{"formula": "GaO6ScTe", "sg": "P-31c", "xc": "r2SCAN", "formation energy relative to the convex hull [meV atom⁻¹]": 23, "cohesive energy of the solid [eV atom⁻¹]": 5.07, "density [g/cc]": 5.59, "E_form (SOC) [eV atom⁻¹]": -2.155}
{"formula": "Ba2GaHO14P4", "sg": "P-1", "xc": "r2SCAN", "rate of change of the band gap with pressure [meV/GPa]": 85.2, "calculated volumetric deformation potential of the energy gap [eV]": -5.31, "calculated volume deformation potential of the minimum direct band gap [eV]": -6.25, "incompressibility K [GPa]": 62.3}
{"formula": "BSe", "sg": "C2/m", "xc": "r²SCAN+rVV10", "energy barrier for interlayer sliding [meV Å⁻²]": 1.09, "sliding energy barrier (higher value if there are two interlayer gaps) [meV Å⁻²]": 1.09}
{"formula": "Br6NaU", "sg": "C2", "xc": "r²SCAN+U", "mean Bader atomic volume of sodium [Å3]": 9.9, "mean Bader atomic volume of uranium [Å3]": 18.6, "mean Bader atomic volume of bromine [Å3]": 42.2}
{"formula": "NbO4Tl", "sg": "P2/c", "xc": "SevenNet-0 (machine-learned potential)", "formation energy from the elements [eV atom⁻¹]": -1.8}
{"formula": "CrI3Rb", "sg": "C2/c", "case": "(100) surface, outermost layer I, subsurface Rb", "xc": "r²SCAN+U+rVV10", "outward shift δz of outer I atoms with respect to mid-slab [Å]": 0.04}
{"formula": "AgAlCr4Se8", "sg": "F-43m", "xc": "r2SCAN", "shear modulus of elasticity [GPa]": 30.8, "elastic modulus [GPa]": 81.3, "Poisson's ratio ν": 0.32, "density [g/cc]": 5.38, "incompressibility K [GPa]": 75.7, "universal anisotropy index (5G_V/G_R + K_V/K_R − 6)": 0.23}
{"formula": "CdHfF6", "sg": "Fm-3m", "xc": "PBEsol", "mean atomic volume [Å^3/atom]": 19}
{"formula": "GeMg2SiSr2", "sg": "P-6m2", "xc": "r2SCAN", "calculated energy gap [eV]": 0.2}
{"formula": "AlGaTe4Zn", "sg": "I-4", "xc": "r2SCAN", "ordinary index of refraction n_o (E ⊥ c)": 2.871, "refractive index for light polarized along the c axis": 2.887}
{"formula": "C9H11BrN2O3", "sg": "P-1", "xc": "r²SCAN+rVV10", "rate of change of the band gap with pressure [meV/GPa]": -48.5, "calculated volumetric deformation potential of the energy gap [eV]": 0.69, "calculated volume deformation potential of the minimum direct band gap [eV]": 0.66, "incompressibility K [GPa]": 14.3}
{"formula": "AsSb2Te", "sg": "R-3m", "xc": "PBEsol with spin–orbit coupling", "ħω_max [meV]": 18}